Simulation summary

| Formula | Space group | System | Theory | Result |
|---|---|---|---|---|
| CaFe2I8 | C2/m | - | r²SCAN+U+rVV10 | antiferromagnetic-to-paramagnetic transition temperature 45 K; MFA critical temperature T_c 77 K; Θ_CW -116 K; bandwidth of the spin-wave dispersion 9.4 meV; largest spin-wave velocity 5.1 km s⁻¹; minimum spin-wave velocity 2.2 km s⁻¹ |
| In2Cu2PtPdTi2 | #115 | - | DFT (r2SCAN) | color coordinate L* 71; CIE a* 2; b* coordinate in CIELAB colour space -1; CIE 1976 a,b chroma 2 |
| Ga3CuPd4Ce2 | #115 | - | PET-OMat-S (machine-learned potential) | volume per atom 18.9 Å³ per atom |
| Sr4GeN4 | #15 | - | DFT (r2SCAN) | C44 40.0 GPa; C55 44.2 GPa; C66 -0.1 GPa; C15 -15.8 GPa; C25 2.1 GPa; C35 16.8 GPa |
| Rh3PdTe6 | #146 | - | DFT (r2SCAN) | unscreened plasma frequency 2.62 eV; √⟨v_F²⟩ 3.19 ×10⁵ m/s; resistivity–mean free path product (ρλ) 24.2 ×10⁻¹⁶ Ω m²; smallest intraband plasma frequency 2.56 eV; max. plasma freq. 2.75 eV; ρλ along the most favorable axis 22.6 ×10⁻¹⁶ Ω m² |
| ZnPb5Se6 | C2/m | - | DFT (PBEsol) | Debye temperature from elastic wave velocities 172.9 K |
| PbBiTe3 | P-31m | on the lattice of GeBiTe3 | r²SCAN+D3(BJ) | electronic density of states near the Fermi level (within about 0.2 eV) 0.156 states/eV per atom |
| SnIn3Ni4Cu8 | #107 | - | DFT (r2SCAN) | density 9.343 g/cc; average distance from each atom to its closest neighbor 2.593 Å; cell length a 5.532 Å; lattice constant c 14.01 Å; mean interatomic distance between tin and its 12 nearest neighbouring atoms 2.664 Å; mean interatomic distance between indium and its 12 nearest neighbouring atoms 2.676 Å |
| InGdI | #164 | - | hybrid DFT (HSE06) | theoretical minimum direct energy gap 0.46 eV; theoretical SOC-corrected band gap 0.16 eV |
| FeTlBr4 | #141 | - | r²SCAN+U+rVV10 shifted to the HSE06 gap | E_onset (direct absorption, α = 1/μm) 2.81 eV; theoretical absorption edge offset above E_g 0.01 eV; E_onset (direct absorption, α = 10/μm) 2.92 eV; coefficient of direct absorption for 589 nm light 0.00 per μm; limiting efficiency of a 0.5-micrometre-thick solar cell based on the direct absorption spectrum 6.8 % |
| AlTh5Si2 | #140 | - | DFT (r2SCAN) | bulk modulus B 68 GPa |
| AlGa4Ni3La2 | #115 | - | DFT (r2SCAN) | reflectivity at 450 nm 48 %; reflectivity at 550 nm 49 %; reflectivity at 633 nm 55 %; reflectivity at 650 nm 56 % |